Crystal & Symmetry & Theory & Remark & Result \\
\hline
palladium(II) bromide & R-3m & r²SCAN & - & total spin moment 0.00 μB per formula unit \\
spinel tricobalt tetraselenide & - & r²SCAN & - & magnetic moment per formula unit 0.00 μB \\
K2Au2ZrTe4 & C2/m & r²SCAN+rVV10 & - & magnetic moment per formula unit 0.00 μB \\
Ta2MnVPt4 & Cmmm & GGA-PBEsol & another spin order may be lower & total magnetic moment 2.19 μB per formula unit \\
CaMgV4O10 & Amm2 & r²SCAN+D3(BJ) & another spin order may be lower & magnetic moment 4.0 μB/formula unit \\
Sc16PdCu32Ga15 & Im-3m & r²SCAN & - & total magnetic moment 0.00 μB/formula unit \\
Cr3MnZnB5 & Cmcm & r²SCAN & - & total magnetic moment 1.52 μB/formula unit \\
Fe3NiB2 & Fmm2 & AM05 & - & total magnetic moment 5.48 μB/formula unit \\
ilmenite-type silver bismuthate & - & r²SCAN+rVV10 & - & total magnetic moment per formula unit 0.00 μB \\
U2Re & C2/m & r²SCAN & - & net moment per formula unit 0.00 μB \\
TaCoRu2 & P4/mmm & r²SCAN & - & total spin moment per formula unit 3.06 μB \\
NbS2I2 & C2/m & r²SCAN+D4 & - & magnetic moment 0.00 μB/formula unit \\